Calculated properties

formula & space group & theory & result \\
\hline
Al2Zn4Zr3 & C2/m, #12 & DFT-r2SCAN & elastic constant (C46) 6.1 GPa \\
MoRhSi & Pnma & DFT-r2SCAN & net magnetic moment 0.00 μB/atom \\
Al9Ir3Sc2 & Cmcm, #63 & DFT-r2SCAN & interband ε2 (0.5 eV) 33; interband ε2 (0.75 eV) 23; interband ε2 (1 eV) 14; interband ε2 (1.25 eV) 13; interband ε2 (1.5 eV) 17; interband ε2 (2 eV) 20 \\
Ti2V2Mo3 & C2/m & DFT-r2SCAN & elastic constant (C11) 277 GPa; elastic constant (C12) 116 GPa; elastic constant (C13) 122 GPa; elastic constant (C22) 301 GPa; elastic constant (C23) 104 GPa; elastic constant (C33) 243 GPa \\